{"formula": "orthorhombic NbVFe", "sg": "Imma", "xc": "DFT-r2SCAN", "hull distance [meV per atom]": 18, "cohesive energy of the solid [eV atom⁻¹]": 5.32, "Fermi-level density of states [per eV per atom]": 0.80, "bare Sommerfeld coefficient [mJ/(mol K²)]": 5.61, "theoretical density [g cm⁻³]": 7.77}
{"formula": "cubic Ta3MnAl2C", "sg": "Fd-3m", "xc": "DFT-r2SCAN", "hull distance [meV per atom]": 0.0, "cohesive energy of the solid [eV atom⁻¹]": 6.54, "Fermi-level density of states [per eV per atom]": 0.28, "bare Sommerfeld coefficient [mJ/(mol K²)]": 4.55, "theoretical density [g cm⁻³]": 11.13, "formation energy with SOC [eV atom⁻¹]": -0.558}
{"formula": "tetragonal NiCuZn2", "sg": "P4/mmm", "xc": "DFT-r2SCAN", "hull distance [meV per atom]": 10, "cohesive energy of the solid [eV atom⁻¹]": 3.04, "Fermi-level density of states [per eV per atom]": 0.42, "bare Sommerfeld coefficient [mJ/(mol K²)]": 3.96, "theoretical density [g cm⁻³]": 8.76}
{"formula": "rhombohedral Hf2CAs", "sg": "R3m", "xc": "DFT-r2SCAN", "hull distance [meV per atom]": 82, "cohesive energy of the solid [eV atom⁻¹]": 6.84, "Fermi-level density of states [per eV per atom]": 0.46, "bare Sommerfeld coefficient [mJ/(mol K²)]": 4.40, "theoretical density [g cm⁻³]": 11.62, "formation energy with SOC [eV atom⁻¹]": -1.041}
{"formula": "tetragonal Rh4In3Al", "sg": "P4/mmm", "xc": "DFT-r2SCAN", "hull distance [meV per atom]": 16, "cohesive energy of the solid [eV atom⁻¹]": 4.73, "Fermi-level density of states [per eV per atom]": 0.28, "bare Sommerfeld coefficient [mJ/(mol K²)]": 5.28, "theoretical density [g cm⁻³]": 10.39}
{"formula": "zinc-blende GaSb", "sg": "F-43m", "case": "pressure: 4 GPa", "measured": "GaSb (F-43m) at ambient pressure: linear thermal expansion coefficient = 6.3 10⁻⁶/K (300 K), Grüneisen parameter = 0.75 (high-temperature value, thermal expansion), heat capacity = 11.6 cal/(mol K) (298 K, calorimetry), standard entropy = 76.1 J/(mol K) (298 K)", "xc": "PET-OMAD-S (machine-learned potential)", "αV/3 (300 K) [×10⁻⁶ K⁻¹]": 2.200, "Grüneisen coefficient at a temperature of 300 K": 0.300, "heat capacity Cp at 300 K [J/(mol K)]": 47.26, "third-law entropy at 298.15 K [J/(mol K)]": 77.12}
{"formula": "hexagonal MoCo5", "sg": "P-62m", "xc": "PBEsol+DMFT", "linear specific heat coefficient γ [mJ/(mol K²)]": 45.906}
{"formula": "NaCl-type LaSe", "measured": "Sommerfeld coefficient = 4.4 mJ/(mol K²) (NaCl type, separated from specific heat at medium temperatures)", "xc": "r2SCAN with the coupling to phonons", "electronic heat capacity coefficient calculated with r2SCAN, after any correction for spin-orbit interaction [mJ/(mol K²)]": 4.73}
{"formula": "tetragonal Y4Mg3Ag", "sg": "P4/mmm", "xc": "DFT-r2SCAN", "hull distance [meV per atom]": 6, "cohesive energy of the solid [eV atom⁻¹]": 3.22, "Fermi-level density of states [per eV per atom]": 0.81, "bare Sommerfeld coefficient [mJ/(mol K²)]": 15.28, "theoretical density [g cm⁻³]": 4.17}
{"formula": "Sr2Zn3", "sg": "Immm", "xc": "DFT-r2SCAN", "hull distance [meV per atom]": 6, "cohesive energy of the solid [eV atom⁻¹]": 1.82, "Fermi-level density of states [per eV per atom]": 0.46, "bare Sommerfeld coefficient [mJ/(mol K²)]": 5.45, "theoretical density [g cm⁻³]": 4.69}
{"formula": "monoclinic V2NiCu", "sg": "P21/m", "xc": "PET-OMat, harmonic, on a structure that the potential relaxed and DFT didn't", "first phononic band gap edge ratio from a machine-learned interatomic potential (upper/lower, 1 when there is no gap)": 1, "ZPE (MLIP) [meV per atom]": 36.2, "vibrational contribution to the entropy at T = 298 K (ML potential) [J/(mol K)]": 115.6}
{"formula": "tetragonal Ti3Mn4Al", "sg": "P4/mmm", "case": "double counting: fixed, bands: pbesol, kelvin: 600", "xc": "PBEsol+DMFT at 600 K with a fixed double counting", "minimum of the magnetic-ion character at the VBM and at the CBM (DMFT, 0 if gapless or if the gap is set by a wide band) [%]": 0.00, "electronic heat capacity coefficient by DMFT [mJ/(mol K²)]": 80.0}